We ran PET-OMat-S (machine-learned potential) on hexagonal InGaO3 (P63/mmc) and found that its volume of the conventional unit cell is 120.1 Å³ and its number of formula units Z is 2.
When Mn4Nb2O9 (P-3c1, #165) is calculated with PBE, the cell volume V (Z = 2) is 350.7 Å³ and the volume per atom is 11.69 Å³.
When CdSe4Th5 (I4/m, #87) is calculated with r²SCAN+rVV10, the volume of the conventional unit cell is 542.0 Å³ and the number of formula units Z is 2.
We ran r2SCAN on La5Ir2B6 (R-3m) and found that its cell volume (hexagonal axes) is 705.5 Å³ and its number of formula units Z is 3.